DFT results

[GGA-PBEsol] Al2Te2S (P1): Hill shear modulus = 18.63 GPa, aggregate Young's modulus Y (VRH) = 46.68 GPa, highest Γ-point phonon frequency of the simulation cell = 378.5 cm^-1, energy of mixing ΔE_mix (reference states: Al2Te3 and Al2S3, both in space group Cc) = 36.45 meV/atom, Poisson's ratio (Hill) = 0.253, polycrystalline longitudinal sound velocity = 3.693 km s⁻¹
[r2SCAN+rVV10] TlTaW2Te6 (P-62m): density = 8.45 g/cm3, energy relative to competing phases = 68 meV/atom, cohesive energy = 4.42 eV atom⁻¹
[r2SCAN+rVV10] HfTiSe4 (C2/m): minimum Ti–Se interatomic distance = 2.57 angstrom, minimum Hf–Se interatomic distance = 2.65 angstrom
[GGA-PBEsol] Y3CoAl3Sn2 (P-62m): bulk modulus B = 86 GPa
[r2SCAN+SOC] ScAgGe (P-62m) (remark: The undoped crystal's own electrons and holes change the coefficient by 10 μV/K or more up to 10²⁰ per cm³ at 300 K, up to 10²¹ at 600 K and up to 10²¹ at 900 K, and the second set's often at heavier doping and lower temperature too. Those values, of which some even have their sign reversed, hang on the overlap, and on giving electrons and holes the same relaxation time. r2SCAN can close a real gap. HSE06 gives these bands no gap): intrinsic carrier density at 300 K = 2.7e+20 cm⁻³, intrinsic carrier density at 600 K = 3.8e+20 cm⁻³, intrinsic carrier density at 900 K = 5.1e+20 cm⁻³
[r2SCAN+rVV10 shifted to the HSE06 gap] Tl5BrF4 (C2/m): long-wavelength index of refraction = 2.22, high-frequency dielectric constant = 4.92, 589 nm refractive index = 2.36, optical birefringence (λ → ∞) = 0.094, birefringence at 589 nm = 0.119, absorption threshold for vertical transitions at α = 1 μm⁻¹ = 2.74 eV
[r2SCAN+rVV10 with HSE06 band edges] Fm-3m barium fluoride (111)/Fm-3m praseodymium nitride (100) interface (remark: 4f levels left out): valence band offset ΔEv (positive if lower in the substrate) = -6.03 eV, conduction band offset ΔEc (positive if lower in the substrate) = 2.39 eV
[r²SCAN] MgPtAl(101) (Pnma), terminated by MgPt over Mg: surface energy per unit area = 1.18 J/m²
[r²SCAN] RaIrF6 (R-3): VB effective density of states at 300 K = 1.8e+21 cm⁻³, splitting between the top valence band and the next same-spin band = 0.00 eV, energy separation between the spin-up and spin-down valence-band maxima = 0.26 eV
[r²SCAN] Mg2PdO4 (Imma): Mg-projected ⟨ωph⟩ = 345 cm^-1, Pd-projected ⟨ωph⟩ = 269 cm^-1, O-projected ⟨ωph⟩ = 475 cm^-1
[GGA-PBEsol] Ca2CN2O (R-3m): bulk modulus B = 91 GPa
[r2SCAN+U+rVV10] Cs2MgMnBr6 (R-3m): mean Bader atomic volume of cesium = 37.6 Å³, mean Bader atomic volume of magnesium = 5.9 Å³, mean Bader atomic volume of manganese = 12.0 Å³, mean Bader atomic volume of bromine = 36.9 Å³
[r2SCAN+SOC] MoMn3N (Pm-3m): m_orb(N) for M ∥ c = -0.003 Bohr magnetons, orbital magnetic moment of molybdenum with spins along the a axis = 0.005 Bohr magnetons, orbital magnetic moment of nitrogen with spins along the a axis = -0.001 Bohr magnetons
[r²SCAN] rhombohedral BiAlO3 (R3c): electron effective mass in the ab plane = 0.39 m0, c-axis electron effective mass = 0.38 m0
[r²SCAN] Na3PtH4 (Cmcm): PDOS(EF) of platinum 5d orbitals per eV per atom of Pt = 0.088, PDOS(EF) of hydrogen 1s orbitals per eV per atom of H = 0.033
[HSE] Ga in place of Ge or Si at the interface of Ti5Si3(0001) on Si0.5Ge0.5(111), 1.88×10¹⁴ per cm² (remark: another sort of site lies lower; an idealized interface; the same calculation in r2SCAN failed its lab check): n-type Schottky barrier ΦBn = 0.70 eV, φB,p = 0.22 eV
[r2SCAN+rVV10 with HSE06 band edges] vanadium(100)/single-layer molybdenum disulfide (remark: the sheet didn't stay whole; this method failed a lab check: a barrier's change between two contacts, against spectra): Schottky barrier Φn = 1.27 eV, Schottky barrier Φp = 0.804 eV
[r2SCAN+rVV10] Pt3Te8 (R-3): PDOS(EF) of platinum 5d orbitals per eV per atom of Pt = 0.37, PDOS(EF) of tellurium 5s orbitals per eV per atom of Te = 0.037, PDOS(EF) of tellurium 5p orbitals per eV per atom of Te = 0.49
[r2SCAN shifted to the HSE06 gap] NaMg4Os2H13 (P63/mmc): real part of the refractive index at 589 nm with the electric field perpendicular to c = 2.11, refractive index at 589 nm for light polarized along c = 2.06
[r2SCAN+rVV10] CsYCdI6 (P312): hull distance = 55 meV/atom, cohesive energy = 3.01 eV atom⁻¹, density = 4.16 g/cm3, E_form (SOC) = -1.304 eV atom⁻¹
[r²SCAN] BiRhTiO6 (P312): DOS-weighted average phonon frequency ωav = 342 cm^-1, ΘD from the first moment of the phonon DOS = 656 K, largest phonon band gap = 65 cm^-1, zero-point vibrational energy = 63.6 meV/atom, isochoric specific heat capacity (298 K) = 0.384 kJ/(kg K)
[r²SCAN] CsInCl3 (R-3): E_form = -1.73 eV atom⁻¹
[r²SCAN] Sr3Ge2B6O16(011) (P-1), terminated by O over SrO, from the bulk band edges: surface ionization energy = 7.02 eV
[r²SCAN] CuGaZrSe3 (Cmcm): Vzz(Cu) = 0.72 ×10²¹ V/m², copper electric field gradient (EFG) asymmetry parameter = 0.62, size of the Cu NMR quadrupolar coupling CQ = 3.82 MHz, highest NQR transition frequency for Cu = 2.03 MHz, Vzz(Ga) = 1.06 ×10²¹ V/m², gallium electric field gradient (EFG) asymmetry parameter = 0.48
[Meep, on r2SCAN] Ti6Sn2As (P-62m): 365 nm extinction ratio as a wire-grid polarizer = 23.1 dB, pass-axis transmittance of the wire grid at 365 nm = 65 %
[r²SCAN] InZrS2 (R3m): hyperbolic bandwidth = 0.37 eV, mean interband ε″ (800–2500 nm) = 16
[HSE] epsilon-Ag2V4O11 (C2/m), Ti on the vanadium site (Ti_V), atomic position 4i: 0.15, 0, 0.15: (+1/−1) thermodynamic transition level above the valence band edge = 0.56 eV, (+1/−1) thermodynamic transition level below the conduction band edge = 1.33 eV
[HSE] Cs4In2S5 (P-1): high-frequency dielectric constant = 3.73, optical index n = 1.93, double refraction = 0.120, reflectivity below the band gap = 0.101, electronic polarizability = 42.9 Å³ per formula unit
[r2SCAN+rVV10] BaLaAlO4 (P212121): bulk modulus B = 118 GPa
[r²SCAN] NiInGa2 (Cmcm): spectral reflectance R(λ) at 450 nm = 63 %, spectral reflectance R(λ) at 550 nm = 67 %, spectral reflectance R(λ) at 633 nm = 67 %, spectral reflectance R(λ) at 650 nm = 67 %
[EAM (force field)] Ta7Mo (Cmmm), under biaxial strain of -2.4% in the (010) plane: volume per atom = 17.3 Å^3/atom
[r2SCAN+rVV10] NbOICl2 (C2): computed smallest direct gap including spin–orbit coupling (SOC) = 1.38 eV